{"compound": "K5GaI6", "space_group": "C2/m, no. 12", "method": "r2SCAN+rVV10", "computed lowest direct bandgap including spin-orbit interaction [eV]": 3.86}
{"compound": "Co6Ni4Pd3Cu11", "space_group": "I4/mmm, no. 139", "system": "u: 6.8, double counting: fixed, bands: pbesol, kelvin: 600", "method": "PBEsol+DMFT at 600 K with U = 6.8 eV and a fixed double counting, paramagnetic", "Eg (DMFT, paramagnetic) [eV]": 0.0, "correlation-induced mass enhancement calculated with DMFT": 2.10, "γ_DMFT per f.u. [mJ/(mol K²)]": 149.9, "maximum persistent local magnetic moment along one axis in the paramagnetic state (DMFT) [μB]": 0.95, "largest DMFT instantaneous local moment m_inst along the spin quantisation axis [μB]": 1.66}